{"compound": "Er3Cu4Si4", "space_group": "Immm", "method": "DFT-r2SCAN", "interband imaginary permittivity ε″ at 3 eV": 17, "interband imaginary permittivity ε″ at 5 eV": 9.8}
{"compound": "V4Ru5Ge", "space_group": "P4/mmm", "method": "DFT-r2SCAN", "interband imaginary permittivity ε″ at 0.5 eV": 93, "interband imaginary permittivity ε″ at 0.75 eV": 50, "interband imaginary permittivity ε″ at 1 eV": 33, "interband imaginary permittivity ε″ at 1.25 eV": 29, "interband imaginary permittivity ε″ at 1.5 eV": 30, "interband imaginary permittivity ε″ at 2 eV": 34}
{"compound": "Ba2SrMg3", "space_group": "P4/mmm", "method": "DFT-r2SCAN", "interband imaginary permittivity ε″ at 3 eV": 6.2, "interband imaginary permittivity ε″ at 5 eV": 2.0}
{"compound": "IrTe2S6", "space_group": "C2/m", "method": "r2SCAN+rVV10", "interband imaginary permittivity ε″ at 3 eV": 12, "interband imaginary permittivity ε″ at 5 eV": 11}